Compound, Symmetry, Method, Result
CaY3Cu4, R-3m, DFT (r2SCAN), elastic constant (C11) 110 GPa; elastic constant (C12) 45.7 GPa; elastic constant (C13) 43.5 GPa; elastic constant (C33) 106 GPa; elastic constant (C44) 33.0 GPa; elastic constant (C14) -0.3 GPa
orthorhombic In2Mg5Ca, No. 71, DFT (r2SCAN), elastic constant (C11) 37.7 GPa; elastic constant (C12) 33.4 GPa; elastic constant (C13) 31.9 GPa; elastic constant (C22) 75.6 GPa; elastic constant (C23) 25.3 GPa; elastic constant (C33) 75.2 GPa
triclinic Mg4Sb2O9, No. 2, DFT (r2SCAN), elastic constant (C11) 290 GPa; elastic constant (C12) 72.4 GPa; elastic constant (C13) 113 GPa; elastic constant (C22) 250 GPa; elastic constant (C23) 102 GPa; elastic constant (C33) 253 GPa
CuAl6(PO4)4(OH)8·4H2O, P-1, DFT (r2SCAN), elastic constant (C45) 7.5 GPa; elastic constant (C46) 10.7 GPa; elastic constant (C56) 6.4 GPa
orthorhombic GaRh2Sc2, No. 71, DFT (r2SCAN), elastic constant (C44) 14.2 GPa; elastic constant (C55) 30.1 GPa; elastic constant (C66) 51.4 GPa
orthorhombic Zn6HfY5, No. 71, DFT (r2SCAN), elastic constant (C11) 137 GPa; elastic constant (C12) 55.6 GPa; elastic constant (C13) 27.9 GPa; elastic constant (C22) 112 GPa; elastic constant (C23) 49.7 GPa; elastic constant (C33) 138 GPa
monoclinic Cu3GeSe3S, No. 8, DFT (r2SCAN), elastic constant (C44) 39.7 GPa; elastic constant (C55) 39.8 GPa; elastic constant (C66) 16.7 GPa; elastic constant (C15) -0.7 GPa; elastic constant (C25) 0.5 GPa; elastic constant (C35) -0.3 GPa
tetragonal AlPdSc2, No. 123, DFT (r2SCAN), elastic constant (C11) 139 GPa; elastic constant (C12) 87.6 GPa; elastic constant (C13) 76.7 GPa; elastic constant (C33) 124 GPa; elastic constant (C44) 59.6 GPa; elastic constant (C66) 71.5 GPa